Computed values

## AsGa, S_As defect
DD-RSH-CAM results
remark: further charges may be stable
(0/+) donor level below the conduction band: 0.00 eV
measured: AsGa (F-43m): defect level below the conduction band = 5.87 meV (for S, donor)

## DyNbO4 (I41/a), Dy on Nb's site
r2SCAN with HSE06 band edges results
remark: 4f levels left out
(3+/4+) transition level below the conduction band: 5.31 eV
(2+/3+) triple donor level above the valence band: 0.53 eV
(2+/3+) triple donor level below the conduction band: 4.93 eV
(-/2+) transition level above the valence band: 1.10 eV
(-/2+) transition level below the conduction band: 4.36 eV

## 3R-AgAlO2, Fe_Al defect
r2SCAN with HSE06 band edges results
(0/+) donor level below the conduction band: 1.98 eV
(-/0) acceptor level above the valence band: 2.67 eV

## monoclinic Ga2O3, Si_Ga defect, 4i position, fractional coordinates 0.09, 0, 0.29
r2SCAN with HSE06 band edges results
(0/+) donor level below the conduction band: 0.03 eV
measured: Ga2O3 (β, C2/m): defect level below the conduction band = 30 meV (for Si, donor, Ga site, temperature-dependent Hall effect)

## O5S2Tb2Ti2 (I4/mmm), Mg_Tb defect
r2SCAN with HSE06 band edges results
remark: further charges may be stable; 4f levels left out
(-/0) acceptor level below the conduction band: 1.69 eV

## F3Rh (R-3c), Cl_F defect
r2SCAN with HSE06 band edges results
(0/+) donor level below the conduction band: 3.07 eV

## corundum (Al2O3), Gd_Al defect
r2SCAN with HSE06 band edges results
remark: 4f levels left out
(0/+) donor level below the conduction band: 6.82 eV

## β-Li3PO4 (Pmn21), Cu on Li's site, site 2a at 0 0.16 0
r2SCAN with HSE06 band edges results
remark: further charges may be stable
(+/2+) double donor level below the conduction band: 7.87 eV
(0/+) donor level above the valence band: 2.58 eV
(0/+) donor level below the conduction band: 5.43 eV
(2-/0) transition level above the valence band: 7.31 eV
(2-/0) transition level below the conduction band: 0.70 eV

## TiSn3O8 (Immm), interstitial Sn
r2SCAN with HSE06 band edges results
remark: further charges may be stable
(3+/4+) transition level below the conduction band: 1.15 eV

## BaBe2Si2O7 (Pmn21), Ni on Be's site
r2SCAN with HSE06 band edges results
(+/2+) double donor level below the conduction band: 7.57 eV
(0/+) donor level above the valence band: 2.14 eV
(0/+) donor level below the conduction band: 5.50 eV
(-/0) acceptor level above the valence band: 5.02 eV
(-/0) acceptor level below the conduction band: 2.61 eV

## BaNbO6Sb (P-31c), N_O defect
r2SCAN with HSE06 band edges results
(2+/3+) triple donor level below the conduction band: 3.83 eV
(+/2+) double donor level above the valence band: 1.47 eV
(+/2+) double donor level below the conduction band: 2.73 eV
(0/+) donor level above the valence band: 1.85 eV
(0/+) donor level below the conduction band: 2.35 eV

## LiZn(CO3)(OH) (Pmn21), Va_H defect
r2SCAN with HSE06 band edges results
(0/+) donor level below the conduction band: 5.74 eV
(-/0) acceptor level below the conduction band: 3.62 eV

## Cu2MgSiSe2S2 (Fmm2), V on Mg's site
DD-RSH-CAM results
(0/+) donor level below the conduction band: 2.56 eV

## RbOH·H2O (Cmc21), Sr_Rb defect
HSE06 results
(0/+) donor level below the conduction band: 0.15 eV